DFT results

Stillinger-Weber (force field) gives CdZnS2 (cadmium zinc sulfide) (space group R3m) a unit-cell volume (hexagonal axes) of 531.5 Å³ and a number of formula units Z of 6.
r2SCAN gives ScMo2O6N (space group Pa-3) a unit-cell volume (Z = 4) of 755.6 Å³.
EAM (force field) predicts that intermetallic CoCu (space group Amm2) has a unit-cell volume of 137.6 Å³ and a number of formula units Z of 6.
r2SCAN gives CaCdGe (calcium cadmium germanide) (space group P-62m) a unit-cell volume of 206.4 Å³ and a number of atoms in the cell of 9.
r2SCAN gives NaGeN (space group P63mc) a unit-cell volume (6 atoms) of 84.60 Å³.
rMS-RPBEl predicts that RbKZnO2 (rubidium potassium zinc oxide) (space group I4mm) has a unit-cell volume (10 atoms) of 241.1 Å³.
PBE gives delafossite CuScO2 (space group R-3m) a unit-cell volume (hexagonal axes) of 157.2 Å³ and a number of atoms in the cell of 12.
PET-OMAD-S (machine-learned potential) predicts that TiCoSi (titanium cobalt silicide) (space group Pnma) has a unit-cell volume (12 atoms) of 151.6 Å³.
r2SCAN predicts that TlIn2GaF6 (thallium indium gallium fluoride) (space group R-3) has a unit-cell volume (hexagonal axes) of 534.6 Å³ and a number of atoms in the cell of 30.
PBEsol gives Zr2InB (space group P63/mmc) a unit-cell volume (Z = 2) of 153.7 Å³.
MACE-MPA-0 (machine-learned potential) predicts that In3GaPAs2Sb (space group Pm) has a unit-cell volume of 230.0 Å³ and a number of formula units Z of 1.
WC gives NaLaAuAs (sodium lanthanum gold arsenide) (space group F-43m) a unit-cell volume of 373.4 Å³ and a number of formula units Z of 4.
AM05 gives YGa2Si2 (space group P-3m1) a unit-cell volume (Z = 1) of 97.66 Å³.
LDA gives InSnGaF6 (indium tin gallium fluoride) (space group P3) a unit-cell volume of 126.6 Å³ and a number of formula units Z of 1.
r2SCAN+rVV10 predicts that Zn2C (space group Pn-3m) has a unit-cell volume (6 atoms) of 87.24 Å³ and a volume per atom of 14.54 Å³.
LDA gives Mo3Cr5 (space group P4/mmm) a unit-cell volume (8 atoms) of 99.97 Å³.
PET-MAD-S 1.6 (machine-learned potential) gives Ta2ZrCN2 (space group P3m1) a unit-cell volume (6 atoms) of 68.39 Å³.
PET-MAD-S 1.6+D3(BJ) (machine-learned potential) gives Ga3AlAsSb3 (space group R3m) a unit-cell volume (hexagonal axes) of 645.6 Å³ and a number of formula units Z of 3.
PBEsol gives AcRu2Ga2 (space group I4/mmm) a unit-cell volume (Z = 2) of 190.4 Å³ and a volume per atom of 19.04 Å³.
rVV10 predicts that PbZn2SeTe2 (space group P3m1) has a unit-cell volume of 158.4 Å³, a number of formula units Z of 1 and a volume per atom of 26.39 Å³.
HSE06+D3 predicts that PbLaTe2I (space group Pmm2) has a unit-cell volume (5 atoms) of 178.1 Å³ and a volume per atom of 35.62 Å³.
MACE-MPA-0 (machine-learned potential) gives Mn2Hg2SeTe3 (space group P3m1) (remark: not the ground state) a unit-cell volume of 269.9 Å³ and a number of formula units Z of 1.
r2SCAN+rVV10 predicts that Bi2Mn2Te5 (bismuth manganese telluride) (space group P-3m1) has a unit-cell volume (Z = 1) of 272.5 Å³.
BLYP predicts that LiCu3TiS4 (lithium copper titanium sulfide) (space group P-43m) has a unit-cell volume (Z = 1) of 178.6 Å³.